r2SCAN+rVV10 predicts that K₃Pr₃ZrS₈ (R3̄m, No. 166) has a heat of formation of -2.1 eV per atom.
HSE06 predicts that PbAg2S2 (I41/amd) has a heat of formation of -0.3 eV per atom.
LDA gives Al₂Ge₂O₇ (C2/m, No. 12) a heat of formation of -2.5 eV per atom.
r2SCAN predicts that Fe₂Ga₃Al₅ (P2₁, No. 4) has a heat of formation of -0.1 eV per atom.
LDA gives BaSn (Cmcm) (remark: doubtful: it includes the strain energy of another functional's geometry) a heat of formation of -0.8 eV per atom.
r2SCAN+rVV10 predicts that Tb₇FeI₁₂ (R3̄, No. 148) has a heat of formation of -1.4 eV per atom.
rVV10 predicts that MgTiAg4 (Cmmm) (remark: doubtful: it includes the strain energy of another functional's geometry) has a heat of formation of 0.0 eV per atom.
r2SCAN+rVV10 predicts that Cs2SnI2Cl4 (I4/mmm) has a heat of formation of -1.6 eV per atom.
OFR2 gives Al₂AsP (P6̄m2, No. 187) ((1+1) SL) a heat of formation of -0.3 eV per atom.
r2SCAN predicts that K₃NaZnP₁₄ (P1, No. 1) has a heat of formation of -0.4 eV per atom.
AM05 gives Sc5Cr (Cmmm) (remark: not the ground state; doubtful: it includes the strain energy of another functional's geometry) a heat of formation of 0.2 eV per atom.
r2SCAN gives ScSn₃ (Pm3̄m, No. 221) a heat of formation of -0.2 eV per atom.